{"compound": "tetragonal Zr6AuAl", "space_group": "P4/mmm", "method": "r²SCAN", "DOS at EF with SOC [per eV per atom]": 0.84}
{"compound": "rhombohedral Sr2CaBiO6", "space_group": "R-3", "method": "r²SCAN", "DOS at EF with SOC [per eV per atom]": 0.64}
{"compound": "tetragonal Li4Pt", "space_group": "I4/m", "method": "r²SCAN", "DOS at EF with SOC [per eV per atom]": 0.27, "E_coh with spin-orbit coupling [eV per atom]": 2.62}
{"compound": "CuMnTeSe", "space_group": "R3m", "method": "r2SCAN+rVV10", "DOS at EF with SOC [per eV per atom]": 0.46}
{"compound": "monoclinic Ba3GaI2", "space_group": "C2/m", "method": "r2SCAN+rVV10", "DOS at EF with SOC [per eV per atom]": 0.36}
{"compound": "rhombohedral Ag7SnTe6", "space_group": "R3", "method": "r2SCAN+rVV10", "DOS at EF with SOC [per eV per atom]": 0.40}
{"compound": "monoclinic Au8Ga2Sn", "space_group": "C2/m", "method": "r²SCAN", "DOS at EF with SOC [per eV per atom]": 0.31}
{"compound": "tetragonal Mn2CoPtN", "space_group": "P4/mmm", "method": "r²SCAN", "DOS at EF with SOC [per eV per atom]": 0.37, "E_coh with spin-orbit coupling [eV per atom]": 4.67}